Computed values

* orthorhombic NiMgGe (space group Pnma): r2SCAN unit-cell volume (Z = 4) 179.4 Å³
* orthorhombic Al$_{3}$InP$_{2}$As$_{2}$ (space group Amm2): r2SCAN0 unit-cell volume 360.7 Å³, number of formula units Z 2, volume per atom 22.55 Å³
* tetragonal CaBa$_{2}$NAs (space group P4/mmm): MS2 unit-cell volume (5 atoms) 140.7 Å³, volume per atom 28.13 Å³
* monoclinic Au$_{2}$S (space group P2$_{1}$/m): PBEsol unit-cell volume (Z = 2) 123.5 Å³
* orthorhombic FePO$_{4}$ (space group Cmcm): r2SCAN+U unit-cell volume (24 atoms) 259.9 Å³
* trigonal LiNa$_{3}$S$_{4}$ (space group P3m1): PBEsol unit-cell volume 325.5 Å³, number of formula units Z 2
* cubic TiO$_{2}$ (space group Fd$\bar{3}$m): r2SCAN unit-cell volume 584.2 Å³, number of formula units Z 16
* RhVO4 (space group C2/m): r2SCAN unit-cell volume 245.3 Å³, number of formula units Z 4, volume per atom 10.22 Å³
* 2H-MoSe$_{2}$: r2SCAN+rVV10 unit-cell volume (Z = 2) 125.4 Å³
* Cd2SeTe (space group R3m): Stillinger-Weber (force field) unit-cell volume (hexagonal axes) 737.5 Å³, number of formula units Z 6
* tetragonal AlNaTe$_{2}$ (space group I4/mcm): r2SCAN+rVV10 unit-cell volume (16 atoms) 458.7 Å³
* monoclinic Nb$_{2}$Sc$_{5}$O$_{12}$ (space group C2/m): HSE06 unit-cell volume 437.4 Å³, number of formula units Z 2, volume per atom 11.51 Å³